Computed values

Cs2TeCl4I2 (I4/mmm) / WC / volume 36.2 Å³/atom
YbIrSn (P-62m) / DFT (r2SCAN) / volume 20.8 Å³/atom
VMnFe4Si2 (R-3m) / DFT (r2SCAN) / volume 10.8 Å³/atom
O6PuRuSr (P-31c) / DFT (r2SCAN) / volume 15.1 Å³/atom